Compound; Symmetry; Theory; Remark; Bulk over shear modulus; Longitudinal sound speed [km/s]; Transverse sound speed [km/s]; Mean sound speed [km/s]; Debye temperature [K]; Minimum lattice thermal conductivity [W/(m K)]
Sb3TeSe3; I-43m, no. 217; r2SCAN+rVV10; metallic, and in good metals electrons carry most of the heat; 2.74; 2.81; 1.39; 1.56; 151; 0.33